Simulation summary

CuZnGa3 (space group P-1); r²SCAN; perceptual lightness L* 75; a* value -2; CIE 1976 b* coordinate -8; C*ab 8
MgSb2Te4 (space group R-3m), electron transport; HSE06 + SOC; S (300 K, doping 1e+18 cm⁻³) -295 μV K⁻¹; S (300 K, doping 1e+19 cm⁻³) -136 μV K⁻¹; S (300 K, doping 1e+20 cm⁻³) -91 μV K⁻¹; S (300 K, doping 1e+21 cm⁻³) -57 μV K⁻¹
Ba2LaRh (space group P4/nmm); r²SCAN+rVV10; calculated energy separation between the highest filled and lowest empty states 0.000 eV
TbScGe2O7 (space group C2); r²SCAN; mh* at 7° from [10−1] 1.2 m_e; mh* at 12° from [101] 5.2 m_e; hole effective mass along the b axis 7.4 m_e
A15 Mo3Al (space group Pm-3n); r²SCAN; Tc assuming an effective Coulomb repulsion μ* of 0.10 0.33 K; Tc assuming an effective Coulomb repulsion μ* of 0.16 0.00 K
TiV2Ir (space group Ama2); r²SCAN; heat of formation -0.57 eV per atom
hexagonal LaH3O3(0001) slab, 7.6 Å slab; BLYP; calculated electronic band gap 4.44 eV
Zn2As2O7 (space group C2/m); r²SCAN; mass density 4.99 g/cm^3; decomposition energy ΔEd (compound minus competing phases) 10 meV atom⁻¹; cohesion energy 4.07 eV per atom
CaMn(SO4)2 (space group C2/m); r²SCAN+U; bulk-to-shear modulus ratio 1.79; longitudinal wave speed cL 5.76 km/s; shear sound velocity 3.26 km/s; mean acoustic wave velocity 3.63 km/s; Debye temperature 460 K; minimum lattice thermal conductivity κ_min 1.2 W/mK
Sr2Pd3AuZn4 (space group P-4m2); r²SCAN; real part of the dielectric function at 633 nm -12; Im(ε) at 633 nm 12
La2BiTe (space group Cmme); optB86b-vdW (remark: doubtful: it includes the strain energy of another functional's geometry); heat of formation -1.37 eV per atom
AgInGeSe4 (space group I-4), hole-type charge carriers; HSE06 + SOC; maximum S²σ/τ at 300 K 22 ×10¹⁰ W/(m K² s); maximum S²σ/τ at 600 K 39 ×10¹⁰ W/(m K² s); maximum S²σ/τ at 900 K 45 ×10¹⁰ W/(m K² s)
KTaO3/Ca0.5Sr0.5ZrO3 heterostructure, coherently strained to (001)-oriented Ca0.5Pb0.5ZrO3; a dielectric-dependent hybrid + SOC (remark: this method failed a lab check: barrier for electrons); CBO (second layer − the first layer) 1.885 eV
In5Ga3Se5S3 (space group P3m1), substitutional Hg impurity at the Ga site (site 2 of 3), 16.7% Hg doping; rVV10 (remark: doubtful); total spin magnetic moment of the cell 0.144 Bohr magnetons; maximum local spin moment 0.066 Bohr magnetons
PdAuAg4(100) slab (space group C2/m), 17.0 Å slab; HSE (remark: doubtful: it includes the strain energy of another functional's geometry); surface energy 0.92 J m⁻²
WC-type TaN; r²SCAN+rVV10; net spin moment 0.00 μ_B/atom
P42/nmc HfO2(001) deposited on Cmc21 Si2N2O(110); r²SCAN+rVV10; ideal work of separation 2.82 J m⁻²; shortest interatomic distance across the interface 1.66 Å; dipole-induced potential shift at the interface -0.15 eV
C16H16CdO10S (space group C2); r²SCAN+rVV10; modulus of rigidity (G) 8.2 GPa; Young's modulus of elasticity 21.5 GPa; Poisson's ratio 0.31; mass density 2.03 g/cm^3; bulk modulus 18.1 GPa; universal elastic anisotropy (AU) 1.6
KCaBe2(BO3)2F (space group P-31c), electron transport; HSE06 + SOC; S (300 K, doping 1e+18 cm⁻³) -420 μV K⁻¹; S (300 K, doping 1e+19 cm⁻³) -228 μV K⁻¹; S (300 K, doping 1e+20 cm⁻³) -77 μV K⁻¹
TiS (space group P-6m2); HISS+SOC; frequency of the lowest Γ-point optical mode (negative values denote imaginary frequencies) 345.1 cm^-1
CuGa4MnSe8 (space group R3m); PBEsol+DMFT; largest long-lived d-shell local moment in the paramagnetic state 3.784 Bohr magnetons; largest equal-time local magnetic moment of any d shell 3.926 Bohr magnetons
TaCoNi2 (space group P4/mmm); BLYP; heat of formation -0.31 eV per atom
Pb3(PO4)2 (space group C2/c); r²SCAN; rms displacement of Pb along the a axis at 298 K 0.119 Å; square root of the b-axis mean-square displacement of Pb at 298 K 0.119 Å; root mean square atomic displacement (Pb, ∥ c, 298 K) 0.129 Å; rms displacement of P along the a axis at 298 K 0.112 Å; square root of the b-axis mean-square displacement of P at 298 K 0.094 Å; root mean square atomic displacement (P, ∥ c, 298 K) 0.092 Å
Hf2Ge (space group I4/mcm), [001]–[110] shear strain: +1.5%; HSE (remark: without LO-TO splitting); highest phonon wavenumber at q = 0 (without LO–TO splitting) 252 cm^-1
Nb7P4 (space group C2/m); r²SCAN; ε2^inter(3 eV) 17; ε2^inter(5 eV) 11
BaErFe4O7 (space group C2); r²SCAN+U (remark: 4f levels left out; 4f moments left out); band-gap shift per unit pressure 9.3 meV/GPa; calculated band gap volume deformation potential -1.13 eV; calculated change in the smallest direct energy gap per unit volumetric strain -1.52 eV; d ln M/d ln V 0.10; bulk modulus 122 GPa
AgSbF6 (space group P-31c); r²SCAN; dNN(Sb–F) 1.90 Å; dNN(Ag–F) 2.45 Å
Sr2CaBi2 (space group P-3m1), hole-type charge carriers; r²SCAN + SOC (remark: The undoped crystal's own electrons and holes change the coefficient by 10 μV/K or more up to 10¹⁸ per cm³ at 600 K and up to 10¹⁹ at 900 K, and the second set's often at heavier doping and lower temperature too. Those values hang on the gap, and on giving electrons and holes the same relaxation time. r2SCAN usually makes a gap too narrow. HSE06 gives these bands a gap of 0.32 eV); S (600 K, doping 1e+18 cm⁻³) 391 μV K⁻¹; S (600 K, doping 1e+19 cm⁻³) 302 μV K⁻¹; S (600 K, doping 1e+20 cm⁻³) 137 μV K⁻¹; S (600 K, doping 1e+21 cm⁻³) 41 μV K⁻¹
Ti4MnSb2 (space group I4/mcm); r²SCAN; saturation magnetisation μ_0M_s 0.080 T; spin polarisation P(EF) 52 %
Y3Pd2Zn (space group P-3m1); r²SCAN; ε2^inter(0.5 eV) 75; ε2^inter(0.75 eV) 34; ε2^inter(1 eV) 16; ε2^inter(1.25 eV) 11; ε2^inter(1.5 eV) 6.9; ε2^inter(2 eV) 7.5
V4WS8 (space group P63/mmc); r²SCAN; modulus of rigidity (G) 68.5 GPa; Young's modulus of elasticity 162 GPa; Poisson's ratio 0.18; mass density 4.99 g/cm^3; bulk modulus 85.2 GPa; universal elastic anisotropy (AU) 0.01
Ga8BiAs7 (space group F-43m); r²SCAN; specific heat (300 K) 0.291 kJ/(kg K)